crystal  symmetry  system  theory  remark  result
CoRh2Al4  P4/mmm  -  r²SCAN with spin–orbit coupling  -  Co orbital moment for magnetization along the a axis 0.030 Bohr magnetons
melt-quenched amorphous silicon aluminum calcium germanium oxide (Si0.63Al0.17Ca0.1Ge0.1O1.815)  -  -  r²SCAN+rVV10  a learned potential made the glass  mass density (ρ) 2.59 g/cc
orthorhombic FeO6PdPt2  Cmmm  at a temperature of 600 K  r²SCAN+U  -  κL ∥ a (within one 100 nm grain) 7.0 W/m·K; grain-interior phonon thermal conductivity parallel to b at 100 nm grain size 6.3 W/m·K; lattice thermal conductivity κL of an individual 100 nm crystallite along the c axis 13 W/m·K
tetragonal AlFe2W  P4/mmm  -  r²SCAN with spin–orbit coupling  -  magnetocrystalline anisotropy constant 5.74 MJ/m³; magnetocrystalline energy 0.93 meV per magnetic atom